DFT results

| compound | symmetry | case | experiment | functional | result |
|---|---|---|---|---|---|
| YCo4B4 | P42/nmc | - | - | r2SCAN | energy of formation -0.42 eV per atom |
| Y2Zn3In | Fmmm | - | - | r2SCAN | states at the Fermi level per eV per atom of its element (Y 4d) 1.14; states at the Fermi level per eV per atom of its element (Zn 3d) 0.014; states at the Fermi level per eV per atom of its element (In 5s) 0.012; states at the Fermi level per eV per atom of its element (In 5p) 0.27 |
| B-Ta2O5 | C2/c | +2% biaxial strain in the (100) plane, other dimensions held | unstrained Ta2O5 (phase not stated): refractive index 2.27 (at 488 nm) | G0W0+BSE | binding energy of the lowest direct exciton 0.439 eV; energy of the lowest bright exciton 4.633 eV; refractive index at 589 nm with excitons 2.327 |
| alpha-Co2P2O7 | P21/c | at 600 K | - | r²SCAN+U | lattice thermal conductivity within one 100 nm grain (a) 2.1 W/(m K); lattice thermal conductivity within one 100 nm grain (b) 1.9 W/(m K); lattice thermal conductivity within one 100 nm grain (c) 2.0 W/(m K) |
| Li2Nb4O11 | C2/m | - | - | r²SCAN+rVV10 | mean Bader basin volume (Li) 4.0 Å³; mean Bader basin volume (Nb) 9.8 Å³; mean Bader basin volume (O) 15.9 Å³ |
| r-boron nitride | R3m, No. 160 | n-type conduction | - | HSE06 with spin–orbit coupling | Seebeck coefficient at 300 K (doping 1e+18 per cm³) -553 μV/K; Seebeck coefficient at 300 K (doping 1e+19 per cm³) -356 μV/K; Seebeck coefficient at 300 K (doping 1e+20 per cm³) -171 μV/K; Seebeck coefficient at 300 K (doping 1e+21 per cm³) -50 μV/K |
| Ba2MgB2S6 | C2/m | (20-1) surface, ending in S over B | - | r2SCAN | calculated gap at face 1.41 eV |
| Tl2BiSbSe4 | Imma, No. 74 | - | - | r²SCAN+rVV10 | nearest neighbours (Sb–Se) 2.92 Å; nearest neighbours (Bi–Se) 2.96 Å; nearest neighbours (Tl–Se) 3.16 Å |
| BaLaON | Pmc2_1, No. 26 | - | - | r2SCAN | electron mass (along a) 0.39 m_e; electron mass (along c) 0.46 m_e; electron mass (along b) 0.46 m_e |
| Zr3Mn2In | P4/mmm | - | - | r2SCAN | nearest neighbours (Zr–Mn) 2.93 Å; nearest neighbours (In–In) 3.12 Å |
| NaLuSe2 | R-3m, No. 166 | - | - | PBEsol | density 6.142 g/cm³; mean distance to the nearest neighbour 2.844 Å; lattice constant a 4.012 Å; lattice constant c 20.71 Å; mean distance from the Lu site to its 6 nearest neighbours 2.796 Å |
| NiNpSn2O8 | Cmmm, No. 65 | - | - | r²SCAN+U | nearest neighbours (Np–O) 2.02 Å; nearest neighbours (Sn–O) 2.03 Å; nearest neighbours (Ni–O) 2.09 Å |
| CaRhGeSi2 | I4mm, No. 107 | - | - | HSEsol | lowest optical phonon at the zone centre (negative if imaginary) 119.6 cm⁻¹ |
| CsNiPdF5 | Imma, No. 74 | for T = 300 K | - | r²SCAN+U | median speed (heat carriers along the best direction) 1.3 km/s; median lifetime (heat carriers along the best direction) 0.75 ps |
| K2Cd2IrO6 | C2/m | - | - | r2SCAN | largest spin moment within a sphere 1.11 μB |
| Ba2Pd6GaAl | R-3m, No. 166 | - | - | r2SCAN | colour CIELAB (L*) 78; colour CIELAB (a*) -3; colour CIELAB (b*) 0.00; colour CIELAB (C*) 3 |